At the Boltzmann equation in r2SCAN+U level, SnVO4 [I41md] (temperature: 300) (remark: without scattering by spins) shows an average lattice thermal conductivity at room temperature from the Boltzmann transport equation with r2SCAN+U of 4.51 W/m·K, a smallest principal value of the r2SCAN+U lattice thermal conductivity tensor at room temperature of 4.30 W/m·K and a r2SCAN+U Boltzmann-transport phonon thermal conductivity anisotropy factor (highest/lowest direction) at room temperature of 1.15.